{"compound": "bixbyite In2O3", "space_group": "Ia-3", "system": "W on In's site next to a vacancy of In", "method": "PBE0", "binding energy Eb (positive means attraction) for W_In^{•••} + V_In′′′ -> (W_In-V_In)^{×} [eV]": 3.89}
{"compound": "diamond cubic Si", "space_group": "Fd-3m", "system": "interstitial H next to interstitial N", "method": "HSE06", "binding energy Eb (positive means attraction) for H_i^{•} + N_i′ -> (H_i-N_i)^{×} [eV]": 2.74}